Calculated properties

According to HSE06, Cu1 O6 Sr2 U1 (C2/m) has a calculated minimum direct band gap of 3.25 eV and a calculated E_g (with SOC) of 3.12 eV.
At the HSE06 level, C29H29NO8S2 (P1) shows a calculated minimum direct band gap of 4.89 eV and a calculated E_g (with SOC) of 4.89 eV.
At the HSE06 level, B2 Ba1 O5 Zn1 (C2) shows a calculated minimum direct band gap of 5.93 eV.
According to HSE06, Ge1 Mn1 O1 Se1 (P4/nmm) has a calculated minimum direct band gap of 1.48 eV.
According to r2SCAN, Cs3F5 (Fdd2) has a calculated minimum direct band gap of 1.09 eV.
According to G₀W₀@PBE, sillenite Bi12TiO20 (using the r²SCAN-relaxed structure) has a calculated minimum direct band gap of 3.91 eV.
According to HSE06, Bi3 Mg2 O14 Ta3 (P1) has a calculated minimum direct band gap of 4.15 eV.
According to r2SCAN+U, Cs2 F6 K1 Mn1 (I4/mmm) has a calculated minimum direct band gap of 1.77 eV.
According to HSE06, C22H32Cl2Cu2N6O10 (P-1) has a calculated minimum direct band gap of 3.23 eV.
According to HSE06, Cs2 O6 Rb3 Re1 (C2/m) has a calculated minimum direct band gap of 3.60 eV, a calculated E_g (with SOC) of 3.51 eV and a calculated smallest direct gap including spin–orbit coupling (SOC) of 3.55 eV.
According to HSE06, Fe1 Hf1 O12 S3 (Cc) has a calculated minimum direct band gap of 3.86 eV and a calculated E_g (with SOC) of 3.80 eV.
According to HSE06, Mg2Mn3O8 (R-3m) has a calculated minimum direct band gap of 3.65 eV.